Computed values

r2SCAN meta-GGA predicts that Y$_{4}$CoAg (space group No. 216) has a spectral reflectance R(λ) at 450 nm of 62 %, a spectral reflectance R(λ) at 550 nm of 55 %, a spectral reflectance R(λ) at 633 nm of 57 % and a spectral reflectance R(λ) at 650 nm of 57 %. HSE06 hybrid DFT gives ZnGaPS (space group No. 31) a calculated energy band gap of 2.7 eV. the study of doping limits (r2SCAN, against HSE06's band edges) predicts that Zn$_{2}$TaN$_{3}$ (space group No. 36) has an n-type doping limit (E$_{CBM}$ − E$_{F}$) of 0.30 eV, a p-type doping limit above the VBM of 1.26 eV and a doping limit (lesser of n-type and p-type) of 0.30 eV. r2SCAN+rVV10 gives the Ba$_{5}$Sb$_{3}$F (001) surface (space group No. 140) (terminated by half a plane of SbF over 2 Ba, from the bulk band edges) a surface electron affinity of 2.8 eV. r2SCAN+rVV10 gives LiNpBr$_{6}$ (space group No. 148) an energy above the hull (EAH) of 53 meV per atom, a cohesive energy of the solid of 3.33 eV per atom, a ρ$_{calc}$ of 5.01 g/cm³ and a formation energy per atom including spin-orbit coupling of -1.410 eV per atom. SevenNet-l3i5 (machine-learned potential) predicts that TiFeAl (space group No. 107) (remark: doubtful: it relaxed to a cell whose proportions differ from the given one's by over 8%) has a Hill shear modulus of 53.80 GPa, an E$_{VRH}$ of 144.2 GPa, an elastic constant C$_{11}$ of 181.8 GPa, an elastic constant C$_{12}$ of 127.1 GPa, an elastic constant C$_{13}$ of 122.7 GPa and an elastic constant C$_{33}$ of 253.8 GPa. r2SCAN meta-GGA gives thiourea (CH$_{4}$N$_{2}$S) (space group No. 62) an average electron effective mass of 1.41 m₀. r2SCAN+rVV10 gives CaNpO4 (space group C2/m) a bulk modulus K of 143 GPa. r2SCAN meta-GGA predicts that Y$_{6}$Ir$_{2}$Ga (space group No. 71) has a partial DOS of Y 4d states at E$_{F}$ per eV and Y atom of 0.72, a partial DOS of Ir 5d states at E$_{F}$ per eV and Ir atom of 0.16, a partial DOS of Ga 4s states at E$_{F}$ per eV and Ga atom of 0.025 and a partial DOS of Ga 4p states at E$_{F}$ per eV and Ga atom of 0.32. r2SCAN+rVV10 gives SrMnBi$_{2}$ (space group No. 139) a calculated SOC-corrected band gap of 0.00 eV. r2SCAN meta-GGA predicts that La$_{2}$Pt$_{3}$CuSn$_{4}$ (space group No. 115) has a lightness in the CIE L*a*b* color space of 76, a CIE a* of -3, a CIELAB b* (+ yellow, − blue) of 11 and a chroma (C*$_{ab}$) of 11. r2SCAN meta-GGA gives Cr6AlSi (space group P4/mmm) (remark: doubtful) a S-wave velocity of the polycrystalline material of 3.964 km s⁻¹ and a Debye temperature Θ$_{D}$ from the average sound velocity of 557.3 K. PBEsol+DMFT at 600 K with a fixed double counting gives Fe$_{2}$NbSn (space group No. 225) (double counting: fixed, bands: pbesol, kelvin: 600) a proportion of states on the magnetic ions at the poorer edge of the DMFT band gap, defined as 0 if the gap is absent or set by a broad band of 0.00 %. r2SCAN meta-GGA predicts that Ca2Ag7Al3 (space group P2/m) has a hyperbolic spectral bandwidth Δ(ħω) of 0.00 eV and a mean ε2 over 800–2500 nm (interband only, no Drude term) of 34. HSE06 hybrid DFT predicts that LiCdAlTe$_{3}$ (space group No. 8) has a calculated energy band gap of 2.2 eV. r2SCAN meta-GGA predicts that Ca$_{2}$RuRhSi$_{2}$ (space group No. 115) has an elastic stiffness C11 of 200 GPa, an elastic stiffness C12 of 65.2 GPa, an elastic stiffness C13 of 43.3 GPa, an elastic stiffness C33 of 81.9 GPa, an elastic stiffness C44 of 42.5 GPa and an elastic stiffness C66 of 97.2 GPa.